{"compound": "CuInTe2 (copper indium telluride)", "space_group": "R3m", "method": "r2SCAN+rVV10", "interband ε2 (3 eV)": 9.6, "interband ε2 (5 eV)": 10}
{"compound": "LaNi2Ir3", "space_group": "P6/mmm", "method": "DFT (r2SCAN)", "nearest neighbours (Ni–Ir) [Å]": 2.53, "nearest neighbours (La–Ni) [Å]": 3.05}
{"compound": "orthorhombic CaSnO3(100) covered by full-Heusler Co2FeAl(110), lattice match 3", "method": "r2SCAN+rVV10", "shortest distance across [Å]": 1.85, "interface dipole [eV]": 0.630}
{"compound": "GdNiBC", "space_group": "P4/nmm", "method": "DFT (r2SCAN)", "calculated band gap [eV]": 0.0}
{"compound": "BaZn(SeO3)2", "space_group": "P21/c", "method": "DFT (r2SCAN)", "mean longitudinal polar phonon [meV]": 36}
{"compound": "RuNiSn4", "space_group": "R-3m", "method": "DFT (r2SCAN)", "lowest optical phonon at the zone centre (negative if imaginary) [cm⁻¹]": 70.64}
{"compound": "YAl2N3", "space_group": "Cmc2_1", "system": "T = 600 K", "method": "DFT (r2SCAN)", "frequency below which heat is carried in 100 nm grains (50%) [cm-1]": 111, "frequency below which heat is carried in 100 nm grains (90%) [cm-1]": 477}
{"compound": "Pb4S2SeTe", "space_group": "P4mm", "method": "DFT (PBEsol)", "volume [Å³/atom]": 29}
{"compound": "Y2MoRu5B2", "space_group": "P4/mbm", "method": "DFT (r2SCAN)", "calculated band gap [eV]": 0.0}
{"compound": "MnFe", "space_group": "Pm-3m", "method": "PBEsol+DMFT", "largest lasting moment of a d shell in the paramagnet [μB]": 1.966, "largest instantaneous moment of a d shell [μB]": 2.678}
{"compound": "Ag2SeS", "space_group": "P-4m2", "method": "r2SCAN+rVV10", "formation energy [eV/atom]": 0.1}
{"compound": "CoFeS4", "space_group": "P2_1/c", "method": "DFT (r2SCAN)", "field gradient Vzz (Co) [×10²¹ V/m²]": -2.81, "field gradient's asymmetry (Co)": 0.55, "quadrupole coupling size (Co) [MHz]": 28.5, "highest NQR line (Co) [MHz]": 5.91, "field gradient Vzz (Fe) [×10²¹ V/m²]": -2.85, "field gradient's asymmetry (Fe)": 0.36}